Simulation summary

In₃Tl₄NaBr₈ (R3̄m) by HSE -> calculated E_gap with SO coupling 1.85 eV
Fe4CoSi (P4/mmm), (103) surface by r²SCAN -> surface energy γ 2.36 J/m^2